Computed values

compound & symmetry & method & remark & mixing energy relative to Ni$_{5}$Ag$_{3}$ and Co$_{5}$Ag$_{3}$ in the Cmmm structure [meV atom⁻¹] \\
\hline
CoNi4Ag3 & Cmmm & PET-OMat-S (machine-learned potential) & doubtful: the cell and its end members may not have kept one structure & -6.172 \\